According to r²SCAN, Ti2Fe2Cu2GaAl (P-4m2) has a magnetic moment of 0.0 μB per atom.
At the r²SCAN level, FeNiP (P4/nmm) shows a magnetic moment of 0.4 μB per atom.